LaIr2SnSb (100) in P4/nmm, No. 129, 6.6 Å thick film
functional: rev-vdW-DF2
remark: doubtful: it includes the strain energy of another functional's geometry
surface energy: 1.20 J/m2

TaCr2 in Fd-3m, Bi substituting for Ta, 1 in 8
functional: r2SCAN
lattice constant a: 6.904 Å
mean distance from the doped site to its 16 nearest neighbours: 2.908 Å
change in volume per atom: 0.947 %

Na4MgGe2Se6 in C2, No. 5
functional: r2SCAN
remark: signs depend on the cell's orientation
Pockels coefficient (r63): -0.07 pm/V
Pockels coefficient (r12): -0.04 pm/V

NiAs-type BaO in P63/mmc, +2.4% uniaxial strain along [1-100], other dimensions held
functional: B3LYP
lowest optical phonon at the zone centre (negative if imaginary): 69.66 cm⁻¹